{"compound": "orthorhombic titanium disilicide (TiSi₂)", "space_group": "No. 62", "method": "DFT-r2SCAN", "E above hull [meV per atom]": 90, "cohesive energy [eV atom⁻¹]": 5.13, "electronic density of states at the Fermi level N(E_F) [per eV per atom]": 0.16, "unenhanced Sommerfeld coefficient γ [mJ/(mol K²)]": 1.14, "D_calc [g cm⁻³]": 3.99, "experiment": "TiSi2 (face-centred orthorhombic, Fddd): Sommerfeld coefficient = 3.36 mJ/(mol K²) (single crystal, low-temperature heat capacity); TiSi2 (orthorhombic, Fddd): density = 4150 kg/m³, or 4.15 g/cm³"}
{"compound": "tetragonal Ag₂As₂Ba", "space_group": "No. 139", "method": "DFT-r2SCAN", "E above hull [meV per atom]": 17, "cohesive energy [eV atom⁻¹]": 3.28, "electronic density of states at the Fermi level N(E_F) [per eV per atom]": 0.31, "unenhanced Sommerfeld coefficient γ [mJ/(mol K²)]": 3.65, "D_calc [g cm⁻³]": 7.09}
{"compound": "tetragonal AgBa₂Ga₄In₃", "space_group": "No. 115", "method": "DFT-r2SCAN", "E above hull [meV per atom]": 43, "cohesive energy [eV atom⁻¹]": 3.00, "electronic density of states at the Fermi level N(E_F) [per eV per atom]": 0.33, "unenhanced Sommerfeld coefficient γ [mJ/(mol K²)]": 7.8, "D_calc [g cm⁻³]": 6.55}
{"compound": "tetragonal Mg₄Rh₅Ta", "space_group": "No. 123", "method": "DFT-r2SCAN", "E above hull [meV per atom]": 81, "cohesive energy [eV atom⁻¹]": 4.76, "electronic density of states at the Fermi level N(E_F) [per eV per atom]": 0.38, "unenhanced Sommerfeld coefficient γ [mJ/(mol K²)]": 8.9, "D_calc [g cm⁻³]": 8.70, "formation energy per atom including spin-orbit coupling [eV atom⁻¹]": -0.554}
{"compound": "orthorhombic CaMg₅Sr₆", "space_group": "No. 65", "method": "DFT-r2SCAN", "E above hull [meV per atom]": 57, "cohesive energy [eV atom⁻¹]": 1.80, "electronic density of states at the Fermi level N(E_F) [per eV per atom]": 1.03, "unenhanced Sommerfeld coefficient γ [mJ/(mol K²)]": 29.0, "D_calc [g cm⁻³]": 2.45}
{"compound": "hexagonal Al₆Pd₄Sr", "space_group": "No. 187", "method": "DFT-r2SCAN", "E above hull [meV per atom]": 34, "cohesive energy [eV atom⁻¹]": 4.36, "electronic density of states at the Fermi level N(E_F) [per eV per atom]": 0.29, "unenhanced Sommerfeld coefficient γ [mJ/(mol K²)]": 7.6, "D_calc [g cm⁻³]": 5.93}
{"compound": "monoclinic CoIr₂Ni", "space_group": "No. 12", "method": "DFT-r2SCAN", "E above hull [meV per atom]": 38, "cohesive energy [eV atom⁻¹]": 5.88, "electronic density of states at the Fermi level N(E_F) [per eV per atom]": 0.98, "unenhanced Sommerfeld coefficient γ [mJ/(mol K²)]": 9.24, "D_calc [g cm⁻³]": 16.28, "formation energy per atom including spin-orbit coupling [eV atom⁻¹]": 0.012}
{"compound": "orthorhombic AsSc₄Te₃", "space_group": "No. 65", "method": "DFT-r2SCAN", "E above hull [meV per atom]": 49, "cohesive energy [eV atom⁻¹]": 4.62, "electronic density of states at the Fermi level N(E_F) [per eV per atom]": 0.54, "unenhanced Sommerfeld coefficient γ [mJ/(mol K²)]": 10.24, "D_calc [g cm⁻³]": 5.44, "formation energy per atom including spin-orbit coupling [eV atom⁻¹]": -1.388}
{"compound": "hexagonal Al₂Cu₃Zr₃", "space_group": "No. 193", "method": "DFT-r2SCAN", "E above hull [meV per atom]": 92, "cohesive energy [eV atom⁻¹]": 4.80, "electronic density of states at the Fermi level N(E_F) [per eV per atom]": 0.72, "unenhanced Sommerfeld coefficient γ [mJ/(mol K²)]": 13.60, "D_calc [g cm⁻³]": 6.45}
{"compound": "orthorhombic FePt₅Rh₄", "space_group": "No. 47", "method": "DFT-r2SCAN", "E above hull [meV per atom]": 47, "cohesive energy [eV atom⁻¹]": 5.57, "electronic density of states at the Fermi level N(E_F) [per eV per atom]": 1.39, "unenhanced Sommerfeld coefficient γ [mJ/(mol K²)]": 32.7, "D_calc [g cm⁻³]": 16.56, "formation energy per atom including spin-orbit coupling [eV atom⁻¹]": -0.093}
{"compound": "tetragonal BaInRhSr₂", "space_group": "No. 123", "method": "DFT-r2SCAN", "E above hull [meV per atom]": 97, "cohesive energy [eV atom⁻¹]": 2.99, "electronic density of states at the Fermi level N(E_F) [per eV per atom]": 0.62, "unenhanced Sommerfeld coefficient γ [mJ/(mol K²)]": 7.25, "D_calc [g cm⁻³]": 4.91}
{"compound": "rhombohedral PTe₂Zr₂", "space_group": "No. 166", "method": "r2SCAN+rVV10", "E above hull [meV per atom]": 0.0, "cohesive energy [eV atom⁻¹]": 5.39, "electronic density of states at the Fermi level N(E_F) [per eV per atom]": 0.34, "unenhanced Sommerfeld coefficient γ [mJ/(mol K²)]": 3.95, "D_calc [g cm⁻³]": 6.19, "formation energy per atom including spin-orbit coupling [eV atom⁻¹]": -1.286}
{"compound": "tetragonal AuGe₄La₂Pt₃", "space_group": "No. 115", "method": "DFT-r2SCAN", "E above hull [meV per atom]": 17, "cohesive energy [eV atom⁻¹]": 5.34, "electronic density of states at the Fermi level N(E_F) [per eV per atom]": 0.45, "unenhanced Sommerfeld coefficient γ [mJ/(mol K²)]": 10.7, "D_calc [g cm⁻³]": 11.33, "formation energy per atom including spin-orbit coupling [eV atom⁻¹]": -0.946}
{"compound": "cubic AlFeRhTa", "space_group": "No. 216", "method": "DFT-r2SCAN", "E above hull [meV per atom]": 71, "cohesive energy [eV atom⁻¹]": 5.97, "electronic density of states at the Fermi level N(E_F) [per eV per atom]": 0.32, "unenhanced Sommerfeld coefficient γ [mJ/(mol K²)]": 3.04, "D_calc [g cm⁻³]": 10.81, "formation energy per atom including spin-orbit coupling [eV atom⁻¹]": -0.560}
{"compound": "Hf2TaIr", "space_group": "P4/mmm", "method": "DFT-r2SCAN", "E above hull [meV per atom]": 113, "cohesive energy [eV atom⁻¹]": 7.45, "electronic density of states at the Fermi level N(E_F) [per eV per atom]": 0.75, "unenhanced Sommerfeld coefficient γ [mJ/(mol K²)]": 7.08, "D_calc [g cm⁻³]": 16.34, "formation energy per atom including spin-orbit coupling [eV atom⁻¹]": -0.502}
{"compound": "Sc7Te", "space_group": "Cmcm", "method": "DFT-r2SCAN", "E above hull [meV per atom]": 22, "cohesive energy [eV atom⁻¹]": 4.13, "electronic density of states at the Fermi level N(E_F) [per eV per atom]": 0.97, "unenhanced Sommerfeld coefficient γ [mJ/(mol K²)]": 18.24, "D_calc [g cm⁻³]": 3.76, "formation energy per atom including spin-orbit coupling [eV atom⁻¹]": -0.324}
{"compound": "tetragonal PdRh₂Y₅", "space_group": "No. 140", "method": "DFT-r2SCAN", "E above hull [meV per atom]": 29, "cohesive energy [eV atom⁻¹]": 5.15, "electronic density of states at the Fermi level N(E_F) [per eV per atom]": 0.83, "unenhanced Sommerfeld coefficient γ [mJ/(mol K²)]": 15.76, "D_calc [g cm⁻³]": 6.52}
{"compound": "tetragonal BaCuIn₆", "space_group": "No. 123", "method": "DFT-r2SCAN", "E above hull [meV per atom]": 26, "cohesive energy [eV atom⁻¹]": 2.86, "electronic density of states at the Fermi level N(E_F) [per eV per atom]": 0.24, "unenhanced Sommerfeld coefficient γ [mJ/(mol K²)]": 4.64, "D_calc [g cm⁻³]": 6.98}
{"compound": "BaMgAgAl2", "space_group": "Imm2", "method": "DFT-r2SCAN", "E above hull [meV per atom]": 36, "cohesive energy [eV atom⁻¹]": 2.99, "electronic density of states at the Fermi level N(E_F) [per eV per atom]": 0.47, "unenhanced Sommerfeld coefficient γ [mJ/(mol K²)]": 5.50, "D_calc [g cm⁻³]": 4.29}
{"compound": "tetragonal Cu₃Ge₄NiSr₂", "space_group": "No. 115", "method": "DFT-r2SCAN", "E above hull [meV per atom]": 52, "cohesive energy [eV atom⁻¹]": 3.93, "electronic density of states at the Fermi level N(E_F) [per eV per atom]": 0.44, "unenhanced Sommerfeld coefficient γ [mJ/(mol K²)]": 10.3, "D_calc [g cm⁻³]": 6.54}
{"compound": "Fe6Si5", "space_group": "C2/m", "method": "DFT-r2SCAN", "E above hull [meV per atom]": 77, "cohesive energy [eV atom⁻¹]": 4.85, "electronic density of states at the Fermi level N(E_F) [per eV per atom]": 0.47, "unenhanced Sommerfeld coefficient γ [mJ/(mol K²)]": 12.2, "D_calc [g cm⁻³]": 6.16}
{"compound": "tetragonal Cu₂Sr", "space_group": "No. 141", "method": "DFT-r2SCAN", "E above hull [meV per atom]": 36, "cohesive energy [eV atom⁻¹]": 3.23, "electronic density of states at the Fermi level N(E_F) [per eV per atom]": 0.41, "unenhanced Sommerfeld coefficient γ [mJ/(mol K²)]": 2.94, "D_calc [g cm⁻³]": 5.40}
{"compound": "La5InGa2", "space_group": "I4/mcm", "method": "DFT-r2SCAN", "E above hull [meV per atom]": 7, "cohesive energy [eV atom⁻¹]": 4.01, "electronic density of states at the Fermi level N(E_F) [per eV per atom]": 0.96, "unenhanced Sommerfeld coefficient γ [mJ/(mol K²)]": 18.08, "D_calc [g cm⁻³]": 6.25}
{"compound": "YCo3", "space_group": "Cmcm", "method": "DFT-r2SCAN", "E above hull [meV per atom]": 39, "cohesive energy [eV atom⁻¹]": 4.67, "electronic density of states at the Fermi level N(E_F) [per eV per atom]": 0.65, "unenhanced Sommerfeld coefficient γ [mJ/(mol K²)]": 6.12, "D_calc [g cm⁻³]": 7.51}
{"compound": "orthorhombic Ni₂P₄Sr", "space_group": "No. 70", "method": "DFT-r2SCAN", "E above hull [meV per atom]": 0.0, "cohesive energy [eV atom⁻¹]": 4.25, "electronic density of states at the Fermi level N(E_F) [per eV per atom]": 0.34, "unenhanced Sommerfeld coefficient γ [mJ/(mol K²)]": 5.60, "D_calc [g cm⁻³]": 4.68}
{"compound": "rhombohedral BrHIPa", "space_group": "No. 160", "method": "r2SCAN+rVV10", "E above hull [meV per atom]": 5, "cohesive energy [eV atom⁻¹]": 4.15, "electronic density of states at the Fermi level N(E_F) [per eV per atom]": 0.05, "unenhanced Sommerfeld coefficient γ [mJ/(mol K²)]": 0.52, "D_calc [g cm⁻³]": 7.21, "formation energy per atom including spin-orbit coupling [eV atom⁻¹]": -1.094}
{"compound": "orthorhombic Al₃AuSc₂", "space_group": "No. 25", "method": "DFT-r2SCAN", "E above hull [meV per atom]": 43, "cohesive energy [eV atom⁻¹]": 4.34, "electronic density of states at the Fermi level N(E_F) [per eV per atom]": 0.56, "unenhanced Sommerfeld coefficient γ [mJ/(mol K²)]": 7.92, "D_calc [g cm⁻³]": 5.53, "formation energy per atom including spin-orbit coupling [eV atom⁻¹]": -0.647}
{"compound": "tetragonal dizirconium silicide (Zr₂Si)", "space_group": "No. 140", "method": "DFT-r2SCAN", "E above hull [meV per atom]": 0.0, "cohesive energy [eV atom⁻¹]": 6.18, "electronic density of states at the Fermi level N(E_F) [per eV per atom]": 0.44, "unenhanced Sommerfeld coefficient γ [mJ/(mol K²)]": 3.12, "D_calc [g cm⁻³]": 6.01, "experiment": "density = 5.99 g/cm³ (tetragonal, theoretical density)"}
{"compound": "tetragonal AlCoLa₂Mg", "space_group": "No. 123", "method": "DFT-r2SCAN", "E above hull [meV per atom]": 129, "cohesive energy [eV atom⁻¹]": 3.72, "electronic density of states at the Fermi level N(E_F) [per eV per atom]": 0.86, "unenhanced Sommerfeld coefficient γ [mJ/(mol K²)]": 10.10, "D_calc [g cm⁻³]": 4.85}
{"compound": "orthorhombic GeLa₄N₂", "space_group": "No. 63", "method": "DFT-r2SCAN", "E above hull [meV per atom]": 66, "cohesive energy [eV atom⁻¹]": 5.32, "electronic density of states at the Fermi level N(E_F) [per eV per atom]": 0.53, "unenhanced Sommerfeld coefficient γ [mJ/(mol K²)]": 8.75, "D_calc [g cm⁻³]": 6.71}
{"compound": "monoclinic Au₅RhZr₆", "space_group": "No. 12", "method": "DFT-r2SCAN", "E above hull [meV per atom]": 77, "cohesive energy [eV atom⁻¹]": 5.29, "electronic density of states at the Fermi level N(E_F) [per eV per atom]": 0.59, "unenhanced Sommerfeld coefficient γ [mJ/(mol K²)]": 16.7, "D_calc [g cm⁻³]": 11.68, "formation energy per atom including spin-orbit coupling [eV atom⁻¹]": -0.602}
{"compound": "hexagonal AsIrLa", "space_group": "No. 194", "method": "DFT-r2SCAN", "E above hull [meV per atom]": 92, "cohesive energy [eV atom⁻¹]": 5.77, "electronic density of states at the Fermi level N(E_F) [per eV per atom]": 0.98, "unenhanced Sommerfeld coefficient γ [mJ/(mol K²)]": 6.93, "D_calc [g cm⁻³]": 10.12, "formation energy per atom including spin-orbit coupling [eV atom⁻¹]": -1.121}